DFT results

With RPA, on RPBE's structures, we obtain for a (101̄4) slab of hafnium tantalum carbide (HfTaC₂) in R3̄m (sites: 1) a RPA adsorption energy of O of 0.09 eV.